Calculated properties

Formula & Space group & Case & Functional & Remark & Result \\
\hline
MgBiO$_3$ & #14 & electron carriers & r²SCAN+SOC & - & peak relaxation-time-normalized power factor at 300 K 14 ×10¹⁰ W/(m K² s); peak relaxation-time-normalized power factor at 600 K 36 ×10¹⁰ W/(m K² s); peak relaxation-time-normalized power factor at 900 K 52 ×10¹⁰ W/(m K² s) \\
Cu$_2$Na$_2$Si$_4$O$_{11}$(010) surface & #2 & Na termination above O and Si, from the bulk band edges & HSE06 hybrid DFT & - & valence band maximum below the vacuum level 6.31 eV \\
GeC & #187 & (0001)-plane biaxial strain: -3%, cell clamped out of plane & GFN1-xTB (tight binding) & without LO-TO splitting & ω$_{max}$(Γ) 950 cm-1 \\
Ta$_2$GaF$_{11}$ & #72 & - & r2SCAN meta-GGA & - & mean atomic volume 16.9 Å^3/atom \\
ZrRh3B & Pm-3m & - & r2SCAN meta-GGA & metallic, and in good metals electrons carry most of the heat & B/G 2.24; longitudinal wave velocity 6.19 km s⁻¹; speed of sound (transverse waves) 3.28 km s⁻¹; mean sound velocity v$_m$ 3.66 km s⁻¹; Θ$_D$ 454 K; minimum lattice thermal conductivity 1.2 W m-1 K-1 \\
Sr$_3$B$_6$O$_{11}$F$_2$ & #4 & point defect V$_{Sr}$, 2a site at x = 0.44, y = 0.64, z = 0.47, growth conditions giving the lowest defect formation energy & r²SCAN with HSE06 band edges & - & charge-state +1 formation energy (E$_F$ at the VB maximum) 4.92 eV; charge-state -1 formation energy (E$_F$ at the VB maximum) 5.83 eV; charge-state -2 formation energy (E$_F$ at the VB maximum) 8.14 eV \\
RbCdSnBr5 & C2/c & - & r²SCAN+rVV10 & - & zz component of the Rb electric-field-gradient tensor in its principal axis system 3.68 ×10²¹ V/m²; Rb-site field-gradient asymmetry parameter 0.08; absolute value of the nuclear quadrupole coupling constant of rubidium 11.9 MHz; highest ν$_{NQR}$(Rb) 5.95 MHz; zz component of the Cd electric-field-gradient tensor in its principal axis system -4.19 ×10²¹ V/m²; Cd-site field-gradient asymmetry parameter 0.51 \\
AuBa$_2$O$_2$Cl & #166 & (11$\bar{2}$0) in-plane biaxial strain of +2% & DFT (PBEsol) & - & lowest q = 0 optical phonon frequency ν$_{opt}$ (minus sign if imaginary) 38.47 cm-1; average electronic part of the relative permittivity 3.752; zero-frequency electronic refractive index (directional average) 1.937 \\
CaSnO$_3$/Ag$_{0.5}$K$_{0.5}$TaO$_3$, strained to KTa$_{0.25}$Nb$_{0.75}$O$_3$ (001) & - & - & a dielectric-dependent hybrid+SOC & this method failed a lab check: barrier for electrons & barrier height for electrons going from CaSnO3 to Ag0.5K0.5TaO3 -0.365 eV \\
AgLiO$_2$ & #12 & - & MS-PBEl & - & formation energy per atom -0.76 eV per atom \\
Mn5Si3-type Zr$_5$Si$_3$ & #193 & XPS Zr 3d signal, reference: zirconium, in space group 194 & r2SCAN meta-GGA & - & Fermi-level-referenced binding energy (BE) 178.75 eV; core-level ΔE$_b$ -0.05 eV; initial-state BE shift -0.17 eV; core-hole screening contribution to the binding energy shift 0.11 eV \\
TiZrSe$_4$ & #10 & (001) in-plane biaxial strain of -1% & HSE06+D3(BJ) & - & electronic density of states near the Fermi level (within about 0.2 eV) 0.059 states/eV per atom; strain energy 1.530 meV atom⁻¹; ⟨σ$_∥$⟩ (tension positive) -1.095 GPa \\